With r2SCAN, for the best-conducting or the mean polarisation, we obtain for MgIn8 in I4/mmm a lowest plasmon excitation energy (polarization-averaged or polarized along the best-conducting direction) of 11.06 eV. Calculations on Ca5Al2Bi6 in Pbam with r2SCAN, for the best-conducting or the mean polarisation (remark: above a zero of ε1 at 0.72 eV that is too damped to count) yield a lowest plasmon excitation energy (polarization-averaged or polarized along the best-conducting direction) of 11.74 eV. With r2SCAN, for the best-conducting or the mean polarisation, we obtain for cubic FeGe a lowest plasmon excitation energy (polarization-averaged or polarized along the best-conducting direction) of 19.40 eV. With r2SCAN, for the best-conducting or the mean polarisation, we obtain for ZrTaB4 in P6/mmm (remark: above a zero of ε1 at 2.72 eV that is too damped to count) a lowest plasmon excitation energy (polarization-averaged or polarized along the best-conducting direction) of 22.24 eV.